Calculated properties

r2SCAN run on Al2Ge4Y3 (C2/m) finished: unit-cell volume (Z = 2) = 389.0 Å³
MACE-MPA-0 (machine-learned potential) run on ferroelectric NNaO2 finished: volume of the conventional unit cell (Z = 2) = 112.3 Å³
PBE run on Cu finished: volume of the conventional unit cell = 48.24 Å³, number of atoms in the cell = 4, volume per atom = 12.06 Å³
MACE-MPA-0 (machine-learned potential) run on HfO6Pb2Zr (I4mm) finished: cell volume V = 297.5 Å³, number of formula units Z = 2
r2SCAN run on CrPt6Ti (P63/mmc) finished: unit cell volume = 239.5 Å³, number of formula units Z = 2
PBEsol run on AlIn3N2Sb2 (Pmm2) finished: unit cell volume = 175.3 Å³, number of atoms in the cell = 8
r2SCAN run on AgCaGaMg (F-43m) finished: volume of the conventional unit cell (16 atoms) = 338.9 Å³, volume per atom = 21.18 Å³
r2SCAN run on In2N2NbTi3 (P3m1) finished: unit-cell volume = 116.6 Å³, number of formula units Z = 1, volume per atom = 14.58 Å³
PET-MAD-S 1.6 (machine-learned potential) run on PdTa2 (P4/nmm) finished: unit cell volume (Z = 2) = 101.8 Å³
r2SCAN+rVV10 run on LiBr3·H2O (Cm) finished: cell volume V = 308.0 Å³, number of formula units Z = 2
HSE06 run on rutile NbO2 (P42/mnm) finished: cell volume = 69.63 Å³, number of atoms in the cell = 6, volume per atom = 11.61 Å³
PBEsol run on Ca2CuO6Ru (R3) finished: unit cell volume (hexagonal axes) = 336.5 Å³, number of formula units Z = 3
PBE run on Cd2Bi (Fmmm) (remark: doubtful) finished: unit cell volume = 318.2 Å³, number of formula units Z = 4
PBE+U run on CaCuOSe (Pmmm) finished: unit-cell volume = 75.29 Å³, number of atoms in the cell = 4
r2SCAN+rVV10 run on Ho2S6SmTl3 (C2/m) finished: volume of the conventional unit cell (24 atoms) = 620.9 Å³
r2SCAN run on Ni3O9Sr4 (P321) finished: conventional cell volume = 600.0 Å³, number of atoms in the cell = 48
vdW-DF-cx run on PSe2 (C2) (remark: doubtful: it relaxed to a cell whose proportions differ from the given one's by over 8%) finished: unit cell volume (Z = 8) = 574.3 Å³, volume per atom = 23.93 Å³
r2SCAN run on Bi3CuGeSe7 (P63) finished: unit cell volume = 641.5 Å³, number of formula units Z = 2
PET-OMat-S+D3(BJ) (machine-learned potential) run on F6K2MgMn (C2/m) finished: volume of the conventional unit cell = 281.3 Å³, number of atoms in the cell = 20
r2SCAN+rVV10 run on 3R-WS2 (R3m) finished: cell volume (hexagonal axes, Z = 3) = 163.1 Å³
EAM (force field) run on Mo2PdPt3 (Pmm2) finished: unit cell volume = 92.62 Å³, number of atoms in the cell = 6, volume per atom = 15.44 Å³
OFR2 run on CuMgPdY (F-43m) finished: conventional cell volume (Z = 4) = 291.3 Å³, volume per atom = 18.20 Å³
r2SCAN+rVV10 run on Si4TaTi3 (Pmmm) finished: unit cell volume (8 atoms) = 117.6 Å³
PET-OMAD-S (machine-learned potential) run on CuPPtTe2 (Cmc21) finished: unit cell volume = 427.2 Å³, number of atoms in the cell = 20